Task: estimate the r²SCAN+rVV10 result for NaSnI3 [Imm2].
Answer: energy of formation -0.88 eV per atom

Q: What does DFT (PBEsol) give for CaCd2P2 [P-3m1]?
A: The mean electron mass is 0.11 electron masses.

Task: estimate the r²SCAN+U result for MnSnO4 [P21/c].
Answer: largest atomic moment 2.61 μB, magnetisation 0.00 T and lead of parallel spins over the best other order -8.2 meV per magnetic atom

Task: estimate the r²SCAN+rVV10 result for MgSnSeBr2 [Cmcm].
Answer: volume 27.4 Å³ per atom

Q: What does DFT (PBE) give for H3CO–Si–Si(O)–Cl dimers at +1% strain?
A: The strain and crowding energy is 0.98 eV per dimer and the ionisation energy is 4.70 eV.

Task: estimate the r²SCAN+rVV10 result for RbScTiO4 [R-3].
Answer: density 3.35 g/cm³, energy above competing phases 52 meV/atom and cohesive energy 6.29 eV/atom

Task: estimate the DFT (r2SCAN) result for Zn3S2Se [I-4m2] (-0.5% biaxial strain in the (001) plane).
Answer: mean electron mass 0.17 electron masses

Q: What does r²SCAN+rVV10 give for Ag2BaSiTe4 [I-42m]?
A: The net moment is 0.00 μB per atom.